First-principles data

rev-vdW-DF2 gives Hf3Sb in Pm-3m a unit cell volume (4 atoms) of 84.22 Å³. r2SCAN+rVV10 gives (PCl4)(Cl3) in P-421m a unit cell volume (16 atoms) of 464.8 Å³. r2SCAN+rVV10 gives CsGaSe3 in P21/c a unit cell volume (Z = 4) of 634.2 Å³ and a volume per atom of 31.71 Å³. r²SCAN predicts that Cs3NaRe2N6 in Cc has a unit cell volume of 1097 Å³ and a number of formula units Z of 4. GGA-PBE predicts that TaWO4 in Cmmm has a unit cell volume (Z = 2) of 137.4 Å³. GGA-PBE gives zincblende ZnTe a unit cell volume (8 atoms) of 234.1 Å³ and a volume per atom of 29.26 Å³. GGA-PBEsol gives Sc2C2N4O in C2/c a unit cell volume (Z = 4) of 358.8 Å³. r²SCAN gives Ti3Mo5 in Amm2 a unit cell volume of 252.7 Å³ and a number of formula units Z of 2. GFN1-xTB (tight binding) gives W2MoS9 in Cmmm a unit cell volume of 660.4 Å³, a number of atoms in the cell of 24 and a volume per atom of 27.52 Å³. r²SCAN predicts that LiSbSi2O6 in Pbcn has a unit cell volume (Z = 4) of 510.4 Å³. r²SCAN predicts that SmLu3 in P6_3/mmc has a unit cell volume (8 atoms) of 245.7 Å³ and a volume per atom of 30.71 Å³. r2SCAN+U gives Cr2GeO5 in Cc a unit cell volume (Z = 4) of 315.8 Å³.